At the r2SCAN+U level, monoclinic Np3BaTl2O12 [C2/m] shows a total spin magnetization with SOC of 0.94 μB per formula unit.
At the DFT (r2SCAN) level, orthorhombic AlZn2Ba6 [Immm] shows a closest Zn–Zn contact distance of 2.47 angstrom, a Ba–Zn nearest-neighbor distance of 3.46 angstrom and a Ba–Al nearest-neighbor distance of 3.62 angstrom.
According to r2SCAN+rVV10, monoclinic AuSbSe [Cm] (300 K) has a median velocity of phonons carrying heat along the best-conducting direction of 1.4 km s⁻¹ and a median lifetime of phonons carrying heat along the best-conducting direction of 17 ps.
At the PET-MAD-S 1.6 (machine-learned potential) level, monoclinic BiY4Te3 [P2/c] shows a formation energy of -1.4 eV per atom.
At the DFT (r2SCAN) level, SrLa2Rh2 [C2/m] shows an EFG tensor eigenvalue Vzz for Sr of 6.77 ×10²¹ V/m², a quadrupole asymmetry parameter for strontium of 0.75, a magnitude of CQ(Sr) of 50.0 MHz and a highest Sr NQR frequency of 7.93 MHz.
According to r2SCAN+rVV10, monoclinic BiInLaSb [P2_1/m] has a modulus of rigidity (G) of 32 GPa and an E of 81 GPa.
At the DFT (r2SCAN) level, langasite-type TaGa3Ba3Si2O14 (600 K) shows a size of cubic forces relative to harmonic forces in per cent for classical thermal motion of 22, a 4ph percentage of the scattering rate of heat-carrying modes of 15 and a 100 × κC/(κP + κC) of 32.
At the DFT (r2SCAN) level, rhombohedral NiBaSi2 [R-3m] shows a small-sphere absorption in water over the 400–700 nm range of 15 μm²/μm³ and a small-sphere absorption in water over the 700–1350 nm range of 11 μm²/μm³.